At the r2SCAN level, Mn4CrSi3 (I4/mcm, tetragonal) (remark: doubtful; another spin order may be lower) shows a total spin moment per formula unit of 10.49 μB.
At the r2SCAN level, RuFeP2 (Pmc2_1, orthorhombic) shows a total magnetic moment of 0.07 μB/formula unit.
According to HSE06, MnCo2Ni (I-4m2, tetragonal) (remark: another spin order may be lower) has a magnetic moment of 8.15 μB per formula unit.
At the r2SCAN level, Sc2ZrS4 (I4/mmm, tetragonal) shows a net moment per formula unit of 0.00 μB.
According to r2SCAN+U, KMnPO4 (potassium manganese(II) phosphate) (P-1, triclinic) has a magnetic moment of 0.00 μB per formula unit.
According to r2SCAN, Mn2Te3 (P6_3/mcm, hexagonal) has a total magnetic moment of 8.02 μB per formula unit.
At the PBE level, RuIrCo2 (P4/mmm, tetragonal) (remark: another spin order may be lower) shows a magnetic moment per formula unit of 1.70 μB.
According to r2SCAN, Pb2GeSiO6 (P2_1/m, monoclinic) has a total magnetic moment of 0.00 μB per formula unit.
At the optB86b-vdW level, AlSCl (P-3m1, trigonal) shows a total magnetic moment per formula unit of 0.00 μB.
According to rev-vdW-DF2, hexagonal GST147 has a total spin moment of 0.00 μB per formula unit.
At the r2SCAN level, Ca2As3 (P2/c, monoclinic) shows a total spin moment of 0.00 μB/formula unit.
According to r2SCAN, Al2Si3O8F2 (Cm, monoclinic) has a net magnetic moment of 0.00 μB per formula unit.
According to HSE06, TiWO5 (P4/nmm, tetragonal) has a magnetic moment of 0.00 μB/formula unit.
At the r2SCAN level, Cs2Cd6As5 (R-3m, rhombohedral) shows a total spin moment per formula unit of 0.00 μB.
At the r2SCAN level, Pd4Ag3Hg (Cmcm) shows a magnetic moment per formula unit of 0.00 μB.
According to MS1, Rh4Co5 (I4/mmm, tetragonal) has a total spin moment of 11.86 μB per formula unit.
At the r2SCAN level, CaNi35Zn22Ge6 (Cmmm, orthorhombic) (remark: the magnetic order is undecided) shows a net moment of 0.81 μB/formula unit.
At the r2SCAN level, BaLaSbO4 (I4mm, tetragonal) shows a net moment per formula unit of 0.00 μB.
At the r2SCAN level, Tl2Pd5Se6 (P4_2/mnm, tetragonal) shows a net moment of 0.00 μB/formula unit.
At the r2SCAN level, In3VO6 (Ia-3, cubic) shows a magnetic moment per formula unit of 0.00 μB.
At the r2SCAN level, Lu2CuAl (P4/mmm) shows a total spin moment per formula unit of 0.00 μB.
According to r2SCAN, MnGaAl (Amm2) has a total spin moment of 0.00 μB per formula unit.
At the r2SCAN+U level, BaMnTeO6 (Imma, orthorhombic) shows a total spin moment of 0.00 μB/formula unit.
According to r2SCAN+rVV10, K2Si2O5·3H2O (R32, rhombohedral) has a total spin moment per formula unit of 0.00 μB.